Computed values

compound  symmetry  functional  remark  net moment per formula unit [μB]
YBe₃Al  I4̄m2, No. 119  r²SCAN  -  0.00
Ca₂Rh₂Hg  Immm, No. 71  r²SCAN  the magnetic order is undecided  0.26
Mn₂SiS₄ olivine  -  r²SCAN  -  0.00
NaNiF₃  Pm3̄m, No. 221  GGA-PBEsol  -  0.00
FeCoB  P4/mbm, No. 127  r²SCAN  -  3.73
Sc2InN  P63/mmc  rev-vdW-DF2  -  0.00
Sr₃Mn₃W₂O₁₂  P1, No. 1  r²SCAN+U  -  0.00
Cs₃In₆Cl  Pm3̄m, No. 221  r²SCAN  -  0.00